1. Sc2PdCuGa4 in Amm2, #38: r²SCAN energy above the hull (EAH) 4 meV/atom, E_coh per atom 4.09 eV/atom, DOS(E_F) 0.29 per eV per atom, bare Sommerfeld coefficient 5.36 mJ/(mol K²), density 6.86 g/cm^3
2. Yb2CuGe6 in Amm2, #38: r²SCAN energy above the hull (EAH) 68 meV/atom, E_coh per atom 3.83 eV/atom, DOS(E_F) 0.58 per eV per atom, bare Sommerfeld coefficient 12.33 mJ/(mol K²), density 8.03 g/cm^3, ΔH_f (incl. SOC) -0.367 eV/atom